r2SCAN+U gives PbNiSe2O8 (#148) an energy above hull of 37 meV/atom, a density of 5.96 g/cm³ and a formation energy with spin-orbit coupling of -0.994 eV/atom.
r2SCAN+U gives SnNpTlCl6 (#163) an energy above hull of 69 meV/atom and a density of 4.12 g/cm³.
r2SCAN gives Lu2O2(CO3) (lutetium oxycarbonate) (#42) an energy above hull of 30 meV/atom, a cohesive energy of 6.78 eV/atom and a density of 7.94 g/cm³.
r2SCAN gives KAsP2O8 (#147) an energy above hull of 0.0 meV/atom, a cohesive energy of 4.82 eV/atom and a density of 3.22 g/cm³.
r2SCAN+rVV10 predicts that C14H12CuN8S2 (#15) has an energy above hull of 243 meV/atom, a cohesive energy of 4.94 eV/atom and a density of 1.77 g/cm³.
r2SCAN+rVV10 predicts that PaAu2K2Te4 (#12) has an energy above hull of 16 meV/atom, a cohesive energy of 3.78 eV/atom, a density of 6.90 g/cm³ and a formation energy with spin-orbit coupling of -0.848 eV/atom.
r2SCAN+U predicts that CoNiNa2F6 (#14) has an energy above hull of 3 meV/atom and a density of 4.01 g/cm³.
r2SCAN+U+rVV10 predicts that Rb4NiSbCl12 (Cmmm) has an energy above hull of 13 meV/atom, a density of 3.27 g/cm³ and a formation energy with spin-orbit coupling of -1.496 eV/atom.